Computed values

We ran DFT-r2SCAN on trigonal Ca4Al4Si4H3 [P3m1] and found that its density is 2.30 g/cm3, its E_hull (compound itself excluded from the hull) is 22 meV/atom, its cohesive energy Ec is 3.67 eV per atom and its density of states at the Fermi level is 0.05 per eV per atom.